DFT results

Ba2BiBr in R-3m / HSE06 / computed band gap 1.3 eV
CuCoGaO₄ in Imma, at 300 K / r²SCAN+U / median free path (heat carriers) 170 nm / median speed (heat carriers) 3.8 km/s / median lifetime (heat carriers) 41 ps
Ta₂O₃(SeO₄)₂ in R3̄m / r²SCAN+rVV10 / field gradient Vzz (Ta) 3.58 ×10²¹ V/m² / field gradient's asymmetry (Ta) 0.00 / quadrupole coupling size (Ta) 275 MHz / highest NQR line (Ta) 58.9 MHz / field gradient Vzz (Se) -11.3 ×10²¹ V/m² / field gradient's asymmetry (Se) 0.00
P42/mnm GeO2(100) on Imma MgB7(011) / r²SCAN+rVV10 / work of separation 2.00 J/m² / shortest distance across 1.49 Å / interface dipole 0.49 eV
C₁₈H₁₄N₂O₂S₂ in P2₁/c / r²SCAN+rVV10 shifted to the HSE06 gap / refractive index at 589 nm (at 15° from a) 1.72 / refractive index at 589 nm (along b) 1.98 / refractive index at 589 nm (at 12° from c) 3.13
Mn₅Fe(PO₄)₆ in P1 / r²SCAN+U / site moments (Fe) 4.01 μB
kyanite-type Al2GeO5 in P-1 / TASK / computed excess of the least direct gap over the band gap in TASK 0.10 eV
Ni₃PdAl₄ in P4/mmm / r2SCAN / energy of formation -0.7 eV per atom
InTaOBr₂Cl₂ in C2 / r²SCAN + spin-orbit coupling / r2SCAN gap with the coupling 1.49 eV
MnPd₃Ga₂ in P4/mmm / r2SCAN / electrons per atom (filled shells, Ga 4p) 2.2 / band centre from the Fermi level (filled shells, Ga 4p) -4.32 eV
Sc2Pt3Cu2 in C2/m / r2SCAN / elastic constant (C44) 22.0 GPa / elastic constant (C55) 38.2 GPa / elastic constant (C66) 26.2 GPa / elastic constant (C15) -1.2 GPa / elastic constant (C25) 40.6 GPa / elastic constant (C35) 7.1 GPa
LiDyGe in P-62m / r2SCAN / sunlight absorbed by an opaque piece 52 % / daylight through a 10 nm film 21 % / width of hyperbolic range 0.00 eV / mean interband ε2 from 800 to 2500 nm 12
NiAuAgIn₂ in P3m1 / r2SCAN / lowest optical phonon at the zone centre (negative if imaginary) 59.65 cm⁻¹
MgHg3Se4 in I-42m, (110) surface, ending in MgHgSe2 over Hg2Se2, from the bulk band edges / HSE06 / surface electron affinity 5.2 eV
LaAsP₄ in P2₁/m / HSE06 + spin-orbit coupling / undoped Seebeck coefficient (best conducting, 600 K) -124 μV/K / undoped Seebeck coefficient (best conducting, 900 K) -109 μV/K / undoped Seebeck coefficient (second, 300 K) -695 μV/K / undoped Seebeck coefficient (second, 600 K) -339 μV/K / undoped Seebeck coefficient (second, 900 K) -238 μV/K
TlBaScCl6 in P-31c / r²SCAN+rVV10 / electrons per atom (filled shells, Cl 3p) 5.6 / band centre from the valence band top (filled shells, Cl 3p) -1.94 eV